Simulation summary

| Compound | Space group | Case | Theory | Computed smallest direct gap [eV] |
|---|---|---|---|---|
| orthorhombic SrSeO$_{4}$ | Cmcm | (100) slab, 11.2 Å slab | HSE06 | 6.127 |
| rhombohedral CsRb$_{2}$Au$_{3}$Sb$_{2}$ | R$\bar{3}$m | - | WC | 1.116 |